r2SCAN gives cubic YCoZn₄ (F4̄3m, no. 216) a wavelength at the reflectance minimum of 600 nm and a reflectance at the dip minimum of 58 %.
r2SCAN predicts that cubic Zr₆Rh₁₆Si₇ (Fm3̄m, no. 225) has a wavelength at the reflectance minimum of 580 nm and a reflectance at the dip minimum of 55 %.
r2SCAN gives rhombohedral LaY₂Ag₂Al₇ (R3̄m, no. 166) a wavelength at the reflectance minimum of 400 nm and a reflectance at the dip minimum of 54 %.
r2SCAN gives ScZnGa (P-6m2) a wavelength at the reflectance minimum of 440 nm and a reflectance at the dip minimum of 42 %.
r2SCAN predicts that tetragonal Y₂MgMnC (P4/mmm, no. 123) has a wavelength at the reflectance minimum of 630 nm and a reflectance at the dip minimum of 41 %.
r2SCAN predicts that orthorhombic WMo₃Cr₄ (Pmmm, no. 47) has a wavelength at the reflectance minimum of 430 nm and a reflectance at the dip minimum of 57 %.
r2SCAN predicts that orthorhombic La₂Ir₂Sn (Immm, no. 71) has a wavelength at the reflectance minimum of 580 nm and a reflectance at the dip minimum of 44 %.
r2SCAN gives rhombohedral Co₂AuSn₄ (R3̄m, no. 166) a wavelength at the reflectance minimum of 670 nm and a reflectance at the dip minimum of 51 %.
r²SCAN+rVV10 gives HI2 (C2/m) a wavelength at the reflectance minimum of 530 nm and a reflectance at the dip minimum of 9 %.
r2SCAN predicts that tetragonal Sr₂RhAgC (P4/mmm, no. 123) has a wavelength at the reflectance minimum of 470 nm and a reflectance at the dip minimum of 44 %.
r²SCAN+rVV10 predicts that rhombohedral La₄Rh₂I (R3̄m, no. 166) has a wavelength at the reflectance minimum of 490 nm and a reflectance at the dip minimum of 37 %.
r²SCAN+rVV10 gives La3AsTe2 (Immm) a wavelength at the reflectance minimum of 750 nm and a reflectance at the dip minimum of 10 %.
r2SCAN gives tetragonal PtAu₂Zn (P4/mmm, no. 123) a wavelength at the reflectance minimum of 620 nm and a reflectance at the dip minimum of 59 %.
r2SCAN predicts that Sc2MgGa3 (Fmmm) has a wavelength at the reflectance minimum of 480 nm and a reflectance at the dip minimum of 50 %.
r2SCAN gives tetragonal Mn₆FeIr (P4/mmm, no. 123) a wavelength at the reflectance minimum of 430 nm and a reflectance at the dip minimum of 54 %.
r2SCAN gives cubic Ba₄CaCu₃O₉ (Pm3̄n, no. 223) a wavelength at the reflectance minimum of 670 nm and a reflectance at the dip minimum of 6 %.